Ho$_2$Nb$_3$Si$_4$(0 1 0) surface in Pnma
functional: r2SCAN
work function φ: 4.53 eV

Rb$_3$Ac$_3$NpS$_8$ in R$\bar{3}$m
functional: r²SCAN+rVV10
NN Np–S separation: 2.74 Å
NN Ac–S separation: 2.97 Å
NN Rb–S separation: 3.37 Å

VSiF$_7$ in P$\bar{1}$
functional: r²SCAN+U+rVV10
formation energy from the elements: -3.26 eV per atom

GdPoCl in P4/nmm
functional: r²SCAN+rVV10 shifted to the HSE06 gap
zero-frequency electronic refractive index: 3.14
ion-clamped dielectric constant: 9.86
589 nm refractive index: 3.44
long-wavelength birefringence: 0.270
birefringence at a wavelength of 589 nm: 0.289
photon energy at which the direct absorption coefficient reaches 1 μm⁻¹: 1.24 eV

Zn$_4$Si$_{10}$O$_{23}$F$_2$ in P1
functional: r2SCAN
ion-clamped dielectric constant: 2.35
frequency of the lowest-lying optic mode at the zone centre: 48 1/cm
maximum zone-center phonon frequency with LO-TO splitting: 1245 1/cm

Ag$_2$BeSiS$_4$ in Pc
functional: HSE06
theoretical band-gap energy: 3.55 eV

B2NP in P-4m2, +1% biaxial strain in the (001) plane
functional: GFN1-xTB (tight binding)
atomic volume: 9.0 Å³ per atom

Mg$_4$Ag$_3$Sn(11$\bar{2}$0) surface in R$\bar{3}$m, d$_{slab}$ = 11.8 Å
functional: HSEsol
theoretical band-gap energy: 0.00 eV

Cs$_2$PdAt$_2$Cl$_4$ in I4/mmm
functional: r²SCAN+rVV10
energy above the ground-state hull: 0.0 meV atom⁻¹
D$_{calc}$: 5.19 g/cm³
energy of formation including the spin-orbit interaction: -1.331 eV per atom

Sn2S3Se in Cm, sheet, 1 layer
functional: LDA
remark: doubtful: it includes the strain energy of another functional's geometry
formation energy from the elements: -0.42 eV per atom

Ru$_2$Al$_9$ in P2$_1$/c
functional: r2SCAN
perceptual lightness L*: 77
a*: 0.00
CIELAB b*: -1
C* (CIELAB color): 1

CaScSb2 in I4/mmm, +3.6% biaxial strain in the (001) plane
functional: PET-OMat-S (machine-learned potential)
E(ε) − E(0): 18.34 meV atom⁻¹
average in-plane stress (tensile positive): 2.686 GPa